Calculated properties

| Compound | Symmetry | Theory | Result |
|---|---|---|---|
| Al2 Ge1 O7 Si1 | Cm | DFT-PBEsol | cell volume V (Z = 2) 231.0 Å³ |
| cubic K2PtBr6 | Fm-3m | PET-MAD-S 1.6 (machine-learned potential) | volume of the conventional unit cell 1119 Å³; number of formula units Z 4 |